WNi (space group Pmma) was studied in r²SCAN (remark: without LO-TO splitting), where its highest Γ-point phonon frequency equals 251 cm^-1.
Within r²SCAN, L12 TaCo3 (space group Pm-3m) (-0.75% biaxial strain in the (001) plane) (remark: without LO-TO splitting) is found to have a highest Γ-point phonon frequency of 283 cm^-1.
CuMg2InSe4 (space group Cm, #8) was studied in r2SCAN+rVV10 (remark: without LO-TO splitting), where its highest Γ-point phonon frequency equals 322 cm^-1.
ZrSi2 (space group Cmcm) was studied in GGA-PBEsol (remark: without LO-TO splitting), where its highest Γ-point phonon frequency equals 447 cm^-1.
Within PET-OMat-S (machine-learned potential), BaRuAs (space group P4/nmm, #129) (under biaxial strain of +2% in the (001) plane) (remark: without LO-TO splitting) is found to have a highest Γ-point phonon frequency of 239 cm^-1.
Within r²SCAN, Sr2YAuO6 (space group Fm-3m, #225) (remark: without LO-TO splitting) is found to have a highest Γ-point phonon frequency of 788 cm^-1.
beta-K2CO3 was studied in r²SCAN (remark: without LO-TO splitting), where its highest Γ-point phonon frequency equals 1422 cm^-1.
CaAl2Si2-type BaCd2As2 (pressure: 2 GPa) was studied in GGA-PBEsol (remark: without LO-TO splitting), where its highest Γ-point phonon frequency equals 176 cm^-1.
Within GGA-PBEsol, AgHg2BSe2S2 (space group Pmn2_1, #31) (remark: without LO-TO splitting) is found to have a highest Γ-point phonon frequency of 657 cm^-1.
Within SevenNet-l3i5 (machine-learned potential), ScCoRhSi2 (space group I-4m2, #119) (remark: without LO-TO splitting) is found to have a highest Γ-point phonon frequency of 476 cm^-1.
CoPt7 (space group I4/mmm, #139) was studied in GGA-PBEsol (remark: without LO-TO splitting), where its highest Γ-point phonon frequency equals 206 cm^-1.
Within PET-MAD-S 1.6 (machine-learned potential), PbSn4Se5 (space group R-3m) (remark: without LO-TO splitting) is found to have a highest Γ-point phonon frequency of 174 cm^-1.
Within r2SCAN+rVV10, antifluorite Rb2Te (space group Fm-3m) (remark: without LO-TO splitting) is found to have a highest Γ-point phonon frequency of 88 cm^-1.
Within r²SCAN, Fe3Ge (space group Pm-3m) (-0.8% biaxial strain in the (001) plane) (remark: without LO-TO splitting) is found to have a highest Γ-point phonon frequency of 304 cm^-1.
RbSmP4O12 (space group C2/c, #15) was studied in r²SCAN (remark: without LO-TO splitting), where its highest Γ-point phonon frequency equals 1353 cm^-1.
Within r²SCAN, Ti3Pd5 (space group P4/mmm, #123) (under biaxial strain of +1.5% in the (001) plane) (remark: without LO-TO splitting) is found to have a highest Γ-point phonon frequency of 260 cm^-1.
Ti2GaN (space group R-3m) was studied in PET-OMat-S (machine-learned potential) (remark: without LO-TO splitting), where its highest Γ-point phonon frequency equals 599 cm^-1.
Within GGA-PBEsol, Ta3MoW4 (space group Cmmm) (remark: without LO-TO splitting) is found to have a highest Γ-point phonon frequency of 230 cm^-1.
Within GGA-PBEsol, Ba2LaBiO6 (space group C2/m, #12) (uniaxially strained by -1.5% along [010]) (remark: without LO-TO splitting) is found to have a highest Γ-point phonon frequency of 636 cm^-1.
MgPt2In (space group P4/mmm, #123) was studied in GGA-PBEsol (remark: without LO-TO splitting), where its highest Γ-point phonon frequency equals 284 cm^-1.